First-principles data

Task: estimate the MACE-MPA-0 (machine-learned potential) result for NbRu2RhAl2 in P4mm.
Answer: unit cell volume (Z = 1) 86.91 Å³

Q: What does MACE-MPA-0 (machine-learned potential) give for CuAl7 in Pmmm?
A: The conventional cell volume (Z = 1) is 126.3 Å³.

Task: estimate the r2SCAN result for Pb2NbSnO6 in P4mm.
Answer: cell volume V (Z = 1) 145.0 Å³

Q: What does EAM (force field) give for MgZr2Pt9 in P4/mmm?
A: The volume of the unit cell (Z = 1) is 202.6 Å³.

Task: estimate the r2SCAN result for NaCu3Te2 in C2/m.
Answer: unit cell volume 521.0 Å³ and number of formula units Z 4

Task: estimate the MACE-MPA-0 (machine-learned potential) result for Pb2SiSe4 in P2_1/c.
Answer: cell volume 864.9 Å³ and number of atoms in the cell 28

Q: What does HISS+SOC give for CsRbPdC2 in P3m1?
A: The cell volume is 140.0 Å³ and the number of atoms in the cell is 5.

Q: What does r²SCAN+U give for CaFe2O4-type LiFeTiO4 in Pnma?
A: The unit-cell volume (28 atoms) is 283.9 Å³.

Task: estimate the PET-OMat-S (machine-learned potential) result for rhombohedral perovskite cesium germanium trichloride.
Answer: volume of the unit cell (hexagonal axes, 15 atoms) 511.0 Å³

Q: What does PBEsol give for body-centered cubic gold (remark: doubtful)?
A: The unit-cell volume is 33.97 Å³ and the number of atoms in the cell is 2.

Q: What does optB86b-vdW give for Hf4CN3 in Pm-3m?
A: The unit-cell volume (Z = 1) is 93.80 Å³.

Task: estimate the vdW-DF3-opt2 result for BiICl2 in C2/m.
Answer: unit-cell volume 556.3 Å³, number of atoms in the cell 16 and volume per atom 34.77 Å³